First-principles data

According to DFT (r2SCAN), Au3Cu3Bi2 in No. 38 has a cell volume (Z = 2) of 301.6 Å³. According to SevenNet-0 (machine-learned potential), GeSi7 in No. 115 has a cell volume V of 166.1 Å³, a number of formula units Z of 1 and a volume per atom of 20.76 Å³. According to HSEsol, rock-salt BaO in Fm-3m has a volume of the unit cell of 164.1 Å³ and a number of atoms in the cell of 8. At the vdW-DF2 level, Sr2LaBiO6 in P4/mmm shows a unit-cell volume (Z = 1) of 186.4 Å³. At the DFT (r2SCAN) level, CaP2N4 in P21 shows a volume of the conventional unit cell (28 atoms) of 320.9 Å³. According to DFT (r2SCAN), RbSeO2F in No. 19 has a unit cell volume of 378.8 Å³ and a number of formula units Z of 4. At the DFT (LDA) level, lanthanum tritelluride (LaTe3) in No. 63 shows a cell volume (16 atoms) of 498.8 Å³. According to GFN1-xTB (tight binding), Si4Ge3C in No. 215 has a unit cell volume (Z = 1) of 155.9 Å³.